Calculated properties

With r2SCAN with HSE06 band edges, we obtain for a Ni-on-Mg substitution in Ag2 Mg1 S4 Si1 (I-4, No. 82) (remark: further charges may be stable) a number of unpaired electrons (q = +1) of 3, a number of unpaired electrons (q = 0) of 2 and a number of unpaired electrons (q = -1) of 1.
With r2SCAN+rVV10 with HSE06 band edges, we obtain for In on Cd's site in CdZnSe2 (R3m) (in the growth that favours it most) a defect formation energy at the valence band maximum (q = +1) of -1.20 eV and a defect formation energy at the valence band maximum (q = 0) of 0.51 eV.
Calculations on Sb2S3(100) [Pnma] with an YGe(111) [Cmcm] overlayer with r2SCAN+rVV10 with HSE06 band edges (remark: this method failed a lab check: a barrier's change between two metals on one substrate) yield an n-type Schottky barrier of 0.47 eV and a p-type Schottky barrier of 1.32 eV.
Calculations on CaCuIn6 intermetallic (P4/mmm, No. 123) with DFT (r2SCAN) yield an In–In nearest-neighbor distance of 2.75 angstrom, a NN Cu–In separation of 2.77 angstrom and a NN Ca–In separation of 3.55 angstrom.
Calculations on CePd6Bi intermetallic (P4/mmm, No. 123) with DFT (r2SCAN) yield a principal component of the electric field gradient at the bismuth site of 11.3 ×10²¹ V/m², a (V_xx − V_yy)/V_zz at the Bi site of 0.00, a Bi quadrupolar coupling constant C_Q (absolute value) of 115 MHz and a max. NQR freq. (Bi) of 19.2 MHz.
With DFT (r2SCAN), we obtain for ZrFeIn5 (P4/mmm) an In 5p electron count per atom (filled states) of 2.1 and an occupied In 5p band centre relative to E_F of -3.80 eV.
Calculations on a Si-on-P substitution in 2-manganese tetraphosphide (2i site at (0.4, 0.3, 0.96), under the growth conditions most favorable for the defect) with r2SCAN with HSE06 band edges yield a defect formation energy at the valence band maximum (q = 0) of 1.18 eV and a defect formation energy at the valence band maximum (q = -1) of 1.21 eV.
Calculations on BaMg3 intermetallic (P63/mmc, No. 194) with DFT-LDA yield a density of states within about 0.2 eV of the Fermi energy of 1.002 states/eV per atom.